When a neutral interstitial H atom in Zr₈C₄O₃ (C2/m, no. 12) (30-atom cell) is calculated with r²SCAN+D3(BJ)-ATM, the DOS within ~0.4 eV of E_F is 0.335 states/eV per atom.

When n-type conduction in Ta₂NbO₇F (Cmmm, no. 65) is calculated with HSE06 + spin-orbit coupling, the (PF/τ)_max (300 K) is 11 ×10¹⁰ W/(m K² s), the (PF/τ)_max (600 K) is 29 ×10¹⁰ W/(m K² s) and the (PF/τ)_max (900 K) is 46 ×10¹⁰ W/(m K² s).

We ran PBEsol on Fe₅B₂Si (I4/mcm, no. 140) (+2.4% uniaxial strain along [100]) and found that its volume is 9.4 Å3/atom.

We ran r²SCAN+rVV10 on KMgZnCl₅ (C2/c, no. 15) and found that its electron effective mass m* is 0.43 m_e.

We ran r²SCAN+rVV10 on Cm ScAl₃N₄(010) [wurtzite (11-20)] on top of R3̄c CaCO₃(101̄1) and found that its work of separation per unit area is 1.19 J m-2, its closest atomic contact across the interface is 1.83 Å and its potential step due to the interface dipole is 0.190 eV.

We ran r2SCAN on epsilon-NbN (P63/mmc) and found that its ε_2^inter(0.5 eV) is 2.7, its ε_2^inter(0.75 eV) is 2.7, its ε_2^inter(1 eV) is 4.3, its ε_2^inter(1.25 eV) is 7.0, its ε_2^inter(1.5 eV) is 7.5 and its ε_2^inter(2 eV) is 17.

We ran r²SCAN+rVV10 shifted to the HSE06 gap on Sr3SiAs4 (Pnma) and found that its RI at 589 nm (along a) is 5.16, its refractive index for 589 nm light polarised parallel to the b-axis is 4.90 and its refractive index along the c axis at 589 nm is 4.21.

We ran r2SCAN on FrLuTe₂ (P6₃/mmc, no. 194) and found that its lowest Γ-point phonon frequency excluding acoustic modes (imaginary reported as negative) is 24.74 cm^-1, its mean electronic dielectric constant ε_∞ is 6.046, its direction-averaged n(0) is 2.459 and its birefringence Δn (n_e − n_o) is -0.180.